{"compound": "amorphous La2O3–Ta2O5–TiO2–GeO2 (23.9 mol% La2O3, 21 mol% Ta2O5, 29 mol% TiO2, 26.1 mol% GeO2)", "method": "r2SCAN+rVV10", "remark": "a learned potential made the glass", "average Z*(Ge) [e]": 3.65, "average Z*(La) [e]": 4.31, "average Z*(O) [e]": -2.36, "average Z*(Ta) [e]": 5.78, "average Z*(Ti) [e]": 4.50}
{"compound": "amorphous La38Ti33Zr29 oxide", "method": "r2SCAN+rVV10", "remark": "a learned potential made the glass", "average Z*(La) [e]": 4.30, "average Z*(O) [e]": -2.55, "average Z*(Ti) [e]": 4.57, "average Z*(Zr) [e]": 5.10}
{"compound": "amorphous Ge32Se68 (at.%)", "method": "r2SCAN+rVV10", "remark": "a learned potential made the glass", "average Z*(Ge) [e]": 2.33, "average Z*(Se) [e]": -1.10}
{"compound": "an amorphous solid of 67.5% SiO2, 32.5% Na2O by moles", "method": "r2SCAN+rVV10", "remark": "a learned potential made the glass", "average Z*(Na) [e]": 1.05, "average Z*(O) [e]": -1.58, "average Z*(Si) [e]": 2.90}
{"compound": "amorphous HfO2–TiO2–Ta2O5–ZrO2 (57.8 mol% HfO2, 23.5 mol% TiO2, 7 mol% Ta2O5, 11.8 mol% ZrO2)", "method": "r2SCAN+rVV10", "remark": "a learned potential made the glass", "average Z*(Hf) [e]": 5.17, "average Z*(O) [e]": -2.51, "average Z*(Ta) [e]": 5.95, "average Z*(Ti) [e]": 4.87, "average Z*(Zr) [e]": 5.29}
{"compound": "amorphous Al48Hf42Si5Zr5 oxynitride with 33% N", "method": "r2SCAN+rVV10", "remark": "a learned potential made the glass", "average Z*(Al) [e]": 2.89, "average Z*(Hf) [e]": 4.58, "average Z*(N) [e]": -2.76, "average Z*(O) [e]": -2.28, "average Z*(Si) [e]": 3.26, "average Z*(Zr) [e]": 4.66}
{"compound": "amorphous Sn58Al23In19 oxide", "method": "r2SCAN+rVV10", "remark": "a learned potential made the glass", "average Z*(Al) [e]": 2.96, "average Z*(In) [e]": 3.35, "average Z*(O) [e]": -2.06, "average Z*(Sn) [e]": 4.09}
{"compound": "amorphous Hf0.74Si0.26O0.94N0.71", "method": "r2SCAN+rVV10", "remark": "a learned potential made the glass", "average Z*(Hf) [e]": 4.80, "average Z*(N) [e]": -2.98, "average Z*(O) [e]": -2.48, "average Z*(Si) [e]": 3.46}